LiCu2P2 (I4/mmm) by DFT (PBE) → unit cell volume (Z = 2) 144.6 Å³, volume per atom 14.46 Å³
CrNbSe5 (No. 11) by r²SCAN+rVV10 → unit cell volume 303.1 Å³, number of atoms in the cell 14
Cu3RbSeTe (No. 156) by HSE06 hybrid DFT → unit cell volume 187.6 Å³, number of formula units Z 1
CdSe2Zn (No. 160) by Stillinger-Weber (force field) → unit cell volume (hexagonal axes) 301.0 Å³, number of atoms in the cell 12, volume per atom 25.08 Å³
Ge2HfW2Zr (No. 107) by r2SCAN meta-GGA → unit cell volume 211.6 Å³, number of atoms in the cell 12, volume per atom 17.63 Å³
Mg2NbPb (C2/m) by r²SCAN+SOC → unit cell volume 162.1 Å³, number of atoms in the cell 8
AlMo3O6 (No. 12) by r2SCAN meta-GGA → unit cell volume 455.6 Å³, number of formula units Z 4
NbO6SnSr2 (No. 123) by MACE-MPA-0 (machine-learned potential) → unit cell volume 138.5 Å³, number of atoms in the cell 10
GeSi2 (No. 156) by GFN1-xTB (tight binding) → unit cell volume (12 atoms) 273.0 Å³
SnGeSc4Te8 (R3m) by PET-MAD-S 1.6 (machine-learned potential) → unit cell volume (hexagonal axes, 42 atoms) 1396 Å³
CuGeTi2 (No. 123) by DFT-LDA → unit cell volume (Z = 1) 55.65 Å³
CoCu3Ti4 (No. 99) by r2SCAN meta-GGA → unit cell volume 110.7 Å³, number of formula units Z 1
CCr2Na2P2 (No. 139) by r²SCAN+rVV10 → unit cell volume 219.9 Å³, number of atoms in the cell 14
Na2La2Ti3O10 (I4/mmm) by r2SCAN meta-GGA → unit cell volume (34 atoms) 422.3 Å³
Al3InN2P2 (No. 156) by HSE06 hybrid DFT → unit cell volume 131.6 Å³, number of atoms in the cell 8
Mg3Fe9Cr4O24 (P1) by r2SCAN meta-GGA → unit cell volume 394.4 Å³, number of formula units Z 1
AsPZn (No. 33) by r²SCANh → unit cell volume 258.4 Å³, number of formula units Z 4, volume per atom 21.53 Å³
BIn2NP2 (No. 8) by optPBE-vdW → unit cell volume 212.1 Å³, number of formula units Z 2
NbO4Ta (No. 31) by DFT (PBEsol) → unit cell volume 140.3 Å³, number of atoms in the cell 12
β-AlPt by DFT (PBE) → unit cell volume 29.45 Å³, number of formula units Z 1
CaGeMg3N4 (No. 8) by HSE06 hybrid DFT → unit cell volume 229.3 Å³, number of formula units Z 2
C14H15N5O4 (No. 2) by r²SCAN+rVV10 → unit cell volume 702.2 Å³, number of atoms in the cell 76
BaSiF (R-3m) by SevenNet-l3i5 (machine-learned potential) → unit cell volume (hexagonal axes, Z = 6) 424.9 Å³
NbRu2Ta3 (No. 38) by MACE-MPA-0 (machine-learned potential) → unit cell volume 199.5 Å³, number of formula units Z 2